Computed values

formula & symmetry & case & functional & lattice vibrational entropy at T = 300 K (SCPH, ML force field corrected to r2SCAN) [J/(mol K)] & lowest temperature of dynamical stability from SCPH with an r2SCAN-corrected MLIP [K] & anharmonicity score at 300 K for classical nuclei from SCPH with an r²SCAN-corrected ML potential \\
\hline
Li$_{13}$Ag$_3$ & Pm$\bar{3}$m & temperature: 300 & self-consistent phonons (a learned potential corrected by r2SCAN, on DFT's structure as the potential relaxed it when warm) & 475 & 110 & 0.34 \\